Calculated properties

PBEsol on HSE06 bands with spin–orbit coupling gives T2-MgAl2C2 an electron mobility averaged over all directions at 300 K of 224.5 cm²/Vs, a mobility of electrons within the basal plane at T = 300 K of 232.0 cm²/Vs, a 300 K electron mobility along the crystallographic c-axis of 209.5 cm²/Vs, an average in-plane electron mobility at 300 K (strain plane) of 220.8 cm²/Vs, a 300 K electron mobility, perpendicular to the plane of strain of 232.0 cm²/Vs and a directionally averaged hole mobility at 300 K of 55.44 cm²/Vs.
Measurements on InN (P63mc) find an electron mobility of 3100 cm²/(V s) (300 K, Hall mobility, relatively pure samples) and an electron mobility of 3200 cm²/(V s) (wurtzite). PBEsol on HSE06 bands with spin–orbit coupling gives indium nitride (InN) (remark: doubtful: the result may have an error that comes from the set-up or the analysis) an electron mobility averaged over all directions at 300 K of 5231 cm²/Vs, a mobility of electrons within the basal plane at T = 300 K of 5430 cm²/Vs, a 300 K electron mobility along the crystallographic c-axis of 4832 cm²/Vs, an electron mobility along the stress direction at 300 K of 4832 cm²/Vs and a mean transverse electron mobility (⊥ to the loading axis, 300 K) of 5430 cm²/Vs.
In experiments on Ga0.5Al0.5N (alloy, P63mc), the electron mobility is 74 cm²/(V s) (film, 4.4e+18 carriers per cm³, n-type, Si-In co-doped). PBEsol on HSE06 bands with spin–orbit coupling gives ordered Ga0.5Al0.5N in #123 ([110] axis strained uniaxially by +1.5%) an electron mobility averaged over all directions at 300 K of 884.8 cm²/Vs, an electron mobility along the stress direction at 300 K of 763.5 cm²/Vs and a mean transverse electron mobility (⊥ to the loading axis, 300 K) of 945.5 cm²/Vs.
Measurements on BN (cubic, F-43m) find a hole mobility of 500 cm²/(V s) (5e+18 carriers per cm³, Hall mobility, p-type) and a hole mobility of 500 cm²/(V s) (300 K, p-type, acceptor concentration 5e18 cm-3). Measurements on BN (cubic, F-43m) at ambient pressure find an electron mobility of 200 cm²/(V s) (300 K). Measurements on BN (zincblende, F-43m) find an electron mobility of 200 cm²/(V s) (n-type, highest achieved, donor density 6e16 cm-3). PBEsol on HSE06 bands with spin–orbit coupling predicts that boron nitride (BN) in #187 (at 1.5 gigapascals) has an electron mobility averaged over all directions at 300 K of 28.20 cm²/Vs, a mobility of electrons within the basal plane at T = 300 K of 40.25 cm²/Vs, a 300 K electron mobility along the crystallographic c-axis of 4.089 cm²/Vs, a directionally averaged hole mobility at 300 K of 72.15 cm²/Vs, a 300 K ab-plane hole mobility μh of 103.4 cm²/Vs and a c-axis hole mobility at 300 K of 9.598 cm²/Vs.